First-principles data

DFT-r2SCAN run on RhPdSi2 (P21/c), species: O2 finished: energy released on O2 uptake = 8.83 eV per molecule, relative mass taken up as O2 in the first step = 6.0 %
DFT-r2SCAN run on LiMgNiIn (F-43m), species: O2 finished: energy released on O2 uptake = 11.59 eV per molecule, relative mass taken up as O2 in the first step = 4.7 %
DFT-r2SCAN run on GdPtSi (I41md) finished: energy released on O2 uptake = 10.27 eV per molecule, relative mass taken up as O2 in the first step = 3.2 %
DFT-r2SCAN run on LaAu3In4 (P4/mmm), species: O2 finished: energy released on O2 uptake = 9.34 eV per molecule, relative mass taken up as O2 in the first step = 1.1 %
DFT-r2SCAN run on CuMn7O12 (P1), species: O2 finished: energy released on O2 uptake = 3.22 eV per molecule, relative mass taken up as O2 in the first step = 5.0 %
DFT-r2SCAN run on MgPdSn (F-43m), species: O2 finished: energy released on O2 uptake = 10.95 eV per molecule, relative mass taken up as O2 in the first step = 2.1 %
DFT-r2SCAN run on Sr4MnO5 (Pmmm), species: O2 finished: energy released on O2 uptake = 7.99 eV per molecule, relative mass taken up as O2 in the first step = 1.6 %